Computed values

RPA, on RPBE's structures run on MgMnAl₂ (P4/nmm, tetragonal), (001) slab, sites: 1 finished: adsorption energy of H in the RPA = -0.04 eV, adsorption energy of N in the RPA = -1.92 eV, adsorption energy of H less that of N in the RPA = 1.87 eV
RPA, on RPBE's structures run on Cr₃Au₅ (Cmmm, orthorhombic), (001) slab, sites: 1 finished: adsorption energy of H in the RPA = -0.10 eV